First-principles data

formula & symmetry & case & theory & remark & formation enthalpy [eV per atom] \\
\hline
Ta₂MoN₅ & P2₁/c & spin polarisation off & DFT (r2SCAN) & - & -0.93 \\
Zn₃SSe₂ & P3m1 & - & TPSS & doubtful: it includes the strain energy of another functional's geometry & -0.69 \\